{"formula": "GeSi6C", "sg": "P3m1, trigonal", "xc": "PET-OMAD-S (machine-learned potential)", "softest optical mode frequency at q = 0 (negative if unstable) [cm⁻¹]": 65.89}
{"formula": "BaGa", "sg": "R-3m", "case": "-1.5% uniaxial strain along [11-20]", "xc": "DFT (r2SCAN)", "softest optical mode frequency at q = 0 (negative if unstable) [cm⁻¹]": 40.32}
{"formula": "Mg2GeSe4", "sg": "Fd-3m, cubic", "case": "at p = 1.5 GPa", "xc": "DFT-LDA", "softest optical mode frequency at q = 0 (negative if unstable) [cm⁻¹]": 40.37}
{"formula": "zinc-blende ZnO", "case": "+2.4% [001] uniaxial strain, lateral dimensions fixed", "xc": "PET-OMAD-S (machine-learned potential)", "softest optical mode frequency at q = 0 (negative if unstable) [cm⁻¹]": 357.5}